When the a-Al2O3/crystalline Ru3Ir interface, with 4.5 O/nm² at the interface is calculated with r²SCAN (remark: a learned potential made the glass), the metal work function after separation from the dielectric is 5.782 eV and the work of separation W_sep without relaxation is 1.524 J m⁻².
When the a-ZrO2/Ta3Re interface is calculated with r²SCAN (remark: a learned potential made the glass), the metal work function after separation from the dielectric is 4.02 eV and the work of separation W_sep without relaxation is 3.71 J m⁻².
We ran r²SCAN on the a-HfSiO4/crystalline Nb3Mo interface, with 7 O/nm² at the interface (remark: a learned potential made the glass) and found that its metal work function after separation from the dielectric is 5.059 eV and its work of separation W_sep without relaxation is 2.148 J m⁻².
When the a-Al2O3/largely disordered RuTl interface, with 4.5 O/nm² at the interface is calculated with r²SCAN (remark: a learned potential made the glass), the metal work function after separation from the dielectric is 3.991 eV.
We ran r²SCAN on the a-HfO2/crystalline TiW interface, with 2 O/nm² at the interface (remark: a learned potential made the glass) and found that its metal work function after separation from the dielectric is 3.753 eV and its work of separation W_sep without relaxation is 3.255 J m⁻².